* Cu3Au-type PdAu3: r²SCAN (remark: doubtful: it includes the strain energy of another functional's geometry) enthalpy of mixing ΔH_mix with respect to pure Fm-3m palladium and Fm-3m gold -87.38 meV per atom